LaSe2S in Cmcm, #63; r²SCAN+rVV10; unscreened Drude plasma energy: 6.68 eV; minimum unscreened plasma energy over polarizations: 0.25 eV; lowest plasmon energy: 8.61 eV; plasmonic FOM (−Re ε/Im ε) at 633 nm: 3.3; solar-weighted absorptance of an optically thick sample: 36 %
LaBSe3 in Pna21; r2SCAN meta-GGA; DOS effective mass md* of the conduction band: 7.9 m_0; electron effective density of states (Nc) at 300 K: 5.5e+20 per cm³; E_CB2 − E_CB1: 0.00 eV; mh: 1.6 m_0; valence-band density-of-states effective mass: 1.5 m_0; effective density of states in the valence band at 300 K: 4.5e+19 per cm³